Computed values

1. Al10Ru2Yb in Cmcm, #63: r²SCAN elastic modulus c11 225 GPa, elastic modulus c12 60.5 GPa, elastic modulus c13 66.3 GPa, elastic modulus c22 258 GPa, elastic modulus c23 58.4 GPa, elastic modulus c33 221 GPa
2. VMoC2 (10-10) in P-3m1, #164, film thickness 7.4 Å: HSE06 computed band gap Eg 0.00 eV
3. ThYN2 in P4/mmm, #123: r²SCAN E_form -1.82 eV per atom
4. VNi6Pt in P-6m2: r²SCAN volume magnetization μ0M 0.089 T, spin polarization of the density of states at the Fermi level -58 %
5. W2TaS4 in C2/m, #12: HSE06 softest optical mode frequency at q = 0 (negative if unstable) 123.6 cm^-1
6. Ir2AgB2 in I4/mmm: r²SCAN imaginary part of the interband dielectric function at 0.5 eV 20, imaginary part of the interband dielectric function at 0.75 eV 10, imaginary part of the interband dielectric function at 1 eV 18, imaginary part of the interband dielectric function at 1.25 eV 22, imaginary part of the interband dielectric function at 1.5 eV 23, imaginary part of the interband dielectric function at 2 eV 28
7. chalcopyrite AlCuS2 in I-42d, #122: r²SCAN ordinary refractive index 2.457, refractive index for polarisation parallel to the c-axis 2.435; vs observed: refractive index = 2.4 (chalcopyrite)
8. AgCu7O4 in C2/m, #12: HSEsol (remark: doubtful: the cell and its end members may not have kept one structure) ΔE_mix vs. Cmcm Cu2O and Cmcm Ag2O 2.558 meV/atom
9. 4H-Mn2SrBaO6 (10-10), top layer a half layer of Ba2O2, then 2 O, from the bulk band edges: r2SCAN+U surface electron affinity (EA) 2.24 eV
10. BaCrO4 in Pnma: LAK E_form -2.60 eV per atom; vs observed: formation enthalpy = -1428 kJ/mol (298 K)
11. ZnRh2B2 in I4/mmm, #139: PBEsol density of states within about 0.2 eV of the Fermi energy 0.244 states/eV per atom, GH 106.7 GPa, Hill-averaged Young's modulus 276.0 GPa, C11 349.2 GPa, C12 145.4 GPa, C13 170.9 GPa
12. Bi2Pb3Se2S4 in R-3m, #166: HSE06 computed band gap Eg 0.87 eV
13. CaCoNiAs2 in I-4m2: r2SCAN + spin-orbit coupling spin contribution to the magnetization 0.24 T
14. Al3MnY2 in P63/mmc, #194: r²SCAN imaginary part of the interband dielectric function at 3 eV 12, imaginary part of the interband dielectric function at 5 eV 9.7
15. B2 MgAu in Pm-3m: r²SCAN superconducting energy gap 0.020 meV, London penetration length 26 nm, superconducting coherence length 11000 nm, phonon-enhanced Sommerfeld coefficient 1.7 mJ/(K² mol of formula units), spin-summed Fermi-level DOS 0.26 per eV per atom, Drude plasma frequency 9.0 eV
16. BiIrAs in P21/c, #14, n-type carriers: HSE06 + spin-orbit coupling max. power factor/τ (Seebeck magnitude ≥ 100 μV/K, T = 300 K) 4.6 ×10¹⁰ W/(m K² s), max. power factor/τ (Seebeck magnitude ≥ 100 μV/K, T = 600 K) 17 ×10¹⁰ W/(m K² s)
17. Cr3Mn3P2 in C2: r²SCAN (remark: metallic, and in good metals electrons carry most of the heat) Pugh ratio (K/G) 1.18, speed of sound (longitudinal) 5.14 km s⁻¹, shear wave velocity 3.25 km s⁻¹, Debye sound velocity vD 3.57 km s⁻¹, Debye temperature 449 K, minimum lattice contribution to the thermal conductivity 1.2 W m-1 K-1
18. amorphous Ge0.47Sb0.23Te0.12S0.18: r2SCAN+rVV10 (remark: a learned potential made the glass) density (d) 5.093 g cm⁻³, modulus of elasticity in tension 41.2 GPa, mean coordination 3.21, mean bond length 2.575 Å, formation energy per atom 0.0306 eV per atom
19. Ir6MoV in P-6m2, #187: r²SCAN V 3d orbital occupancy per atom 3.8, centroid of the occupied V 3d PDOS (EF = 0) -2.65 eV, Mo 4d orbital occupancy per atom 5.2, centroid of the occupied Mo 4d PDOS (EF = 0) -3.80 eV, Ir 5d orbital occupancy per atom 7.8, centroid of the occupied Ir 5d PDOS (EF = 0) -4.02 eV
20. ScEr3Tl4S8 in R-3m, #166: r2SCAN+rVV10 occupied S 3p band centre relative to the VBM -2.75 eV
21. AlN, defect pair of a substitutional beryllium impurity at the aluminum site and an aluminum vacancy defect: PBE0 (remark: Be_Al–v_Al(+1) can rearrange into a lower defect; the host may rearrange around Be_Al–v_Al(+1); Be_Al–v_Al can rearrange into a lower defect; v_Al can rearrange into a lower defect) binding energy of the complex for Be_Al⁰ + Vac_Al⁺ → (Be_Al-Vac_Al)⁺ (positive if bound) 1.16 eV
22. InSe3 in P1, #1: r2SCAN+rVV10 energy above hull (E_hull) 84 meV/atom, crystal binding energy relative to isolated atoms 3.02 eV per atom, theoretical density 5.17 g cm⁻³
23. La3BO3N2 in Pnma, #62: r²SCAN E_form -2.73 eV per atom
24. huangite CaAl6S4O28H12: r2SCAN+rVV10 average on-site harmonic force constant for calcium 68 N/m, average on-site harmonic force constant for aluminum 347 N/m, average on-site harmonic force constant for hydrogen 273 N/m, average on-site harmonic force constant for sulfur 1284 N/m, average on-site harmonic force constant for oxygen 420 N/m